First-principles data

With DFT (PBE), we obtain for Zr7As3 (P6_3mc) (NM calculation) a mass per unit volume of 6.94 g/cc, a cohesive energy per atom of 6.02 eV/atom and a total density of states (TDOS) at EF of 0.97 per eV per atom.